First-principles data

We ran r²SCAN and r²SCAN+rVV10 on NSe2 (P1) (remark: signs depend on the cell's orientation) and found that its ions' part of the Pockels coefficient (r12) is -0.64 pm/V, its ions' part of the Pockels coefficient (r22) is 2.34 pm/V, its ions' part of the Pockels coefficient (r61) is 0.48 pm/V, its ions' part of the Pockels coefficient (r32) is 1.23 pm/V, its ions' part of the Pockels coefficient (r52) is -0.16 pm/V and its ions' part of the Pockels coefficient (r63) is -1.32 pm/V.
When CdGa4As4S (R3m) is calculated with DFT (r2SCAN) (remark: signs depend on the cell's orientation), the ions' part of the Pockels coefficient (r33) is 1.14 pm/V, the ions' part of the Pockels coefficient (r22) is -0.92 pm/V, the ions' part of the Pockels coefficient (r51) is -0.37 pm/V and the ions' part of the Pockels coefficient (r13) is -0.32 pm/V.
When ordered Sr0.5Ca0.5HfO3 (Pmc21) is calculated with DFT (r2SCAN) (remark: signs depend on the cell's orientation), the ions' part of the Pockels coefficient (r51) is 0.80 pm/V, the ions' part of the Pockels coefficient (r13) is 0.29 pm/V, the ions' part of the Pockels coefficient (r42) is 0.29 pm/V, the ions' part of the Pockels coefficient (r23) is 0.28 pm/V and the ions' part of the Pockels coefficient (r33) is 0.23 pm/V.
We ran r²SCAN and r²SCAN+rVV10 on SnOF2 (Pca21) (remark: signs depend on the cell's orientation) and found that its ions' part of the Pockels coefficient (r23) is -2.77 pm/V, its ions' part of the Pockels coefficient (r13) is 2.22 pm/V, its ions' part of the Pockels coefficient (r33) is 1.87 pm/V, its ions' part of the Pockels coefficient (r42) is -0.77 pm/V and its ions' part of the Pockels coefficient (r51) is 0.12 pm/V.
When Na5Tb4Si4O16F (I-4) is calculated with DFT (r2SCAN) (remark: signs depend on the cell's orientation), the ions' part of the Pockels coefficient (r63) is 0.24 pm/V, the ions' part of the Pockels coefficient (r41) is 0.21 pm/V and the ions' part of the Pockels coefficient (r51) is -0.04 pm/V.
When BaCaCdSb2 (Cmc21) is calculated with r²SCAN and r²SCAN+rVV10 (remark: signs depend on the cell's orientation), the ions' part of the Pockels coefficient (r51) is 0.20 pm/V, the ions' part of the Pockels coefficient (r23) is 0.64 pm/V, the ions' part of the Pockels coefficient (r13) is -0.19 pm/V, the ions' part of the Pockels coefficient (r42) is 0.33 pm/V and the ions' part of the Pockels coefficient (r33) is 0.36 pm/V.